Calculated properties

| Formula | Symmetry | Functional | Result |
|---|---|---|---|
| MnNi9Si2 | P4/mmm | DFT-PBE | volume of the unit cell 130.4 Å³; number of atoms in the cell 12 |
| Gd2ZnPo2O14S2 | P-1 | DFT-r2SCAN | volume of the unit cell (Z = 1) 289.4 Å³; volume per atom 13.78 Å³ |